Computed values

HSE06 with spin-orbit coupling where it matters, averaged at 300 K, over all directions run on α-Na2PtO3 finished: average effective mass of holes with the HSE06 hybrid functional = 2.67 m0
HSE06 run on Sr2B2O5 [No. 14] finished: high-frequency dielectric constant = 2.65, optical index n = 1.63, refractive index anisotropy (Δn) = 0.091, below-bandgap Fresnel reflectance = 0.057, high-frequency polarizability α∞ = 10.4 Å³ per formula unit
PBEsol+D3(BJ) run on (010) Ga6PAs5 surface [No. 8], 11.9 Å film (remark: doubtful: it includes the strain energy of another functional's geometry) finished: specific surface energy = 1.0 J/m^2
PBE0 run on monoclinic HfO2 [P21/c], interstitial N next to interstitial N (remark: the host may rearrange around N_i–N_i(-4); N_i–N_i(-4) may not be converged) finished: (2-/4-) charge transition level above the VBM = 4.39 eV